formula, space group, case, functional, remark, result, experiment
NbRu5Si4, P4/mmm, -, r²SCAN, -, nearest-neighbour Ru–Si distance 2.45 angstrom; nearest-neighbour Nb–Ru distance 2.81 angstrom, -
BaPd3Ga4, P4/mmm, -, PET-MAD-S 1.6 (machine-learned potential), -, modulus of rigidity (Hill average) 20.86 GPa; VRH-averaged elastic modulus E 57.51 GPa; second-order elastic constant C11 116.3 GPa; second-order elastic constant C12 48.15 GPa; second-order elastic constant C13 67.33 GPa; second-order elastic constant C33 114.0 GPa, -
NaMgAl(SO4)3, R3c, -, r²SCAN, -, electron band mass 0.54 m_0, -
Rb3Cr2Cl7, I4/mmm, -, r²SCAN+U+rVV10, -, "free-carrier plasma frequency 1.65 eV; root-mean-square Fermi velocity 4.44 ×10⁵ m/s; ρ0 × λ 94.8 ×10⁻¹⁶ Ω m²; minimum plasma frequency 0.14 eV; ωp,max 2.01 eV; resistivity–mean free path product along the best axis 63.4 ×10⁻¹⁶ Ω m²", -
Cu2Ge3O8, C2/m, "(110) surface, 9.7 Å film", HSE06, not the ground state; doubtful: two programs disagree under PBEsol, calculated E_gap 3.2 eV, -
MnPd4Pt4, I4/mmm, -, r²SCAN, "metallic, and in good metals electrons carry most of the heat", "bulk modulus divided by modulus of rigidity 2.99; longitudinal sound velocity 4.40 km s⁻¹; transverse sound velocity 2.12 km s⁻¹; Debye sound velocity vD 2.38 km s⁻¹; θD 287 K; κL,min 0.79 W m-1 K-1", -
S, P3121, -, HSE06, -, calculated Eg^dir 3.28 eV; calculated band gap with SOC 2.94 eV, S (Fddd): band gap = 2.5 eV
Co5Al, P-62m, -, r²SCAN, -, bulk modulus 203 GPa, -